DFT results

B19 Mg0.5Cd0.5 | r2SCAN+rVV10 | spin polarization of the current (negative for minority spin): 0.00 % | √⟨v_F²⟩: 11.57 10⁵ m/s | ħω_p (minimum over directions): 6.08 eV | resistivity–MFP product: 13.4 10⁻¹⁶ Ω m² | product of bulk resistivity and mean free path along the most favourable axis: 11.6 10⁻¹⁶ Ω m² | ρλ figure of merit along the least favorable axis: 15.6 10⁻¹⁶ Ω m²